Simulation summary

crystal, space group, theory, remark, result
Eu₂HoO₆Ta, P2₁/c, r²SCAN shifted to the HSE06 gap, -, long-wavelength limit of the optical refractive index n∞ 2.26; electronic contribution to the dielectric constant 5.09; refractive index at a wavelength of 589 nm 2.77; long-wavelength refractive-index anisotropy 0.051; optical anisotropy Δn (589 nm) 0.224; direct absorption onset at α = 1 μm⁻¹ 2.14 eV
MgMnHfSe4, Imma, r2SCAN, -, hole effective mass along the a axis 0.58 m_e; effective mass of holes in the b direction 0.98 m_e; effective mass of holes in the c direction 3.1 m_e
Cu₂PtSr, R3m, r2SCAN, -, g(EF) 0.37 per eV per atom
CLu₃Tl, Pm-3m, r²SCAN with spin–orbit coupling, "The undoped crystal's own electrons and holes change the coefficient by 10 μV/K or more up to 10²⁰ per cm³ at 300 K, up to 10²⁰ at 600 K and up to 10²¹ at 900 K, and the second set's often at heavier doping and lower temperature too. Those values, of which some even have their sign reversed, hang on the overlap, and on giving electrons and holes the same relaxation time. r2SCAN can close a real gap. HSE06 gives these bands no gap", intrinsic conductivity normalised by the relaxation time τ at 300 K 9.3 ×10¹⁸ per Ω m s; intrinsic conductivity normalised by the relaxation time τ at 600 K 12 ×10¹⁸ per Ω m s; intrinsic conductivity normalised by the relaxation time τ at 900 K 17 ×10¹⁸ per Ω m s